DFT results

At the DFT (r2SCAN) level, AgAuYZn [F-43m] shows an imaginary dielectric function ε_2 (interband only) at 3 eV of 7.1 and an imaginary dielectric function ε_2 (interband only) at 5 eV of 6.2.
According to DFT (r2SCAN), PbPtTi [F-43m] has a Poisson's ratio from the Hill-averaged bulk and shear moduli of 0.344, a v_L (polycrystal) of 4.071 km s⁻¹, a v_t (polycrystal) of 1.983 km s⁻¹ and a θ_D from the mean sound velocity of 241.1 K.
According to OFR2, S2Se2SnV [P-3m1] has a density of states within about 0.2 eV of the Fermi energy of 0.331 states/eV per atom, a spin polarisation near the Fermi level of 82.38 % and a highest spin magnetic moment among all atomic sites of 1.309 Bohr magnetons.
According to DFT (r2SCAN), N8O6P6Yb3 [P-3] (600 K) has a phononic part of the thermal conductivity for heat flow along the crystallographic a axis of 1.6 W m⁻¹ K⁻¹, a lattice contribution to the b-axis thermal conductivity of 1.6 W m⁻¹ K⁻¹ and a κ_ph ∥ c of 0.60 W m⁻¹ K⁻¹.
At the r²SCAN+rVV10 with HSE06 band edges level, a BaNb2O6(021)/Sb2Se3(100) junction shows a band offset VBM(BaNb2O6) − VBM(Sb2Se3) of -2.77 eV and a band offset CBM(BaNb2O6) − CBM(Sb2Se3) of 0.23 eV.
According to DFT (r2SCAN), Hf4Ir3Cu [I4/mmm] has a bare Drude plasma energy of 4.05 eV, a minimum unscreened ħω_p over polarizations of 3.90 eV, a lowest plasmon frequency of 15.90 eV, a plasmonic figure of merit −ε′/ε″ at 633 nm of 0.20, a solar absorptance at zero transmittance of 43 % and a light transmittance τ_v of a 10 nm layer of 32 %.
At the DFT (r2SCAN) level, Mo2Si [I4/mcm] (constrained to the Ta2Si lattice) shows a density of states within about 0.2 eV of the Fermi energy of 0.816 states/eV per atom.
At the DFT (r2SCAN) level, Rb2CdNpO6 [Fm-3m] shows a Drude plasma frequency of 1.85 eV, an rms Fermi velocity ⟨v_F²⟩^(1/2) of 2.23 ×10⁵ m/s, a λ × ρ_0 of 33.1 ×10⁻¹⁶ Ω m² and a degree of transport spin polarisation of -97 %.
According to r²SCAN+SOC, AgCu2SbSe4 [I-42m] (remark: The undoped crystal's own electrons and holes change the coefficient by 10 μV/K or more up to 10²⁰ per cm³ at 300 K, up to 10²⁰ at 600 K and up to 10²¹ at 900 K, and the second set's often at heavier doping and lower temperature too. Those values, of which some even have their sign reversed, hang on the overlap, and on giving electrons and holes the same relaxation time. r2SCAN can close a real gap) has an intrinsic S at room temperature of -7 μV/K, an intrinsic S at 600 K of 9 μV/K and an intrinsic S at 900 K of 30 μV/K.
At the DFT (r2SCAN) level, CaCu9Zn2 [I41/amd] shows a d_NN(Cu–Zn) of 2.45 Å and a d_NN(Ca–Cu) of 3.14 Å.
According to HSE06+SOC, CB electrons in O6S2Sn [P21/c] has a maximum PF/τ at 600 K of 25 ×10¹⁰ W/(m K² s) and a maximum PF/τ at 900 K of 41 ×10¹⁰ W/(m K² s).
At the DFT (r2SCAN) level, Mn2V5Zn3 [P4/mmm] shows a crystallographic density D_x of 6.95 g/cc, a decomposition energy (negative if stable) of 50 meV atom⁻¹, an E_coh per atom of 3.52 eV per atom and a density of states at the Fermi level of 0.53 per eV per atom.
According to DFT (r2SCAN), MgZn4O5 [P3m1] has a κ_L along a at room temperature (BTE, r2SCAN) of 35.90 W m⁻¹ K⁻¹, a lattice thermal cond. κ_latt ∥ b (T = 300 K, r2SCAN, Boltzmann eq.) of 35.90 W m⁻¹ K⁻¹, a lattice thermal conductivity κ_L in the c direction at room temperature from the phonon BTE with the r2SCAN functional of 19.11 W m⁻¹ K⁻¹, a Λ_50 at room temperature (phonon BTE, r2SCAN) of 78.6 nm, an average lattice thermal conductivity κ_L at room temperature without isotope scattering (Boltzmann transport equation, r2SCAN) of 33.19 W m⁻¹ K⁻¹ and a r2SCAN BTE 4ph share of heat-carrying phonon scattering at room temperature of 9.0 %.
At the r²SCAN+SOC level, CB electrons in AsBaFZn [P4/nmm] (remark: The undoped crystal's own electrons and holes change the coefficient by 10 μV/K or more up to 10¹⁸ per cm³ at 600 K and up to 10¹⁹ at 900 K, and the second set's often at heavier doping and lower temperature too. Those values hang on the gap, and on giving electrons and holes the same relaxation time. r2SCAN usually makes a gap too narrow. HSE06 gives these bands a gap of 0.91 eV) shows a maximum PF/τ at room temperature of 4.8 ×10¹⁰ W/(m K² s), a maximum PF/τ at 600 K of 11 ×10¹⁰ W/(m K² s) and a maximum PF/τ at 900 K of 16 ×10¹⁰ W/(m K² s).
At the r²SCAN+rVV10 level, GaPdS3 [Pnnm] shows an enthalpy of formation of -0.6 eV per atom.
At the DFT (r2SCAN) level, BGeNi4 [C2/c] shows an enthalpy of formation of -0.2 eV per atom.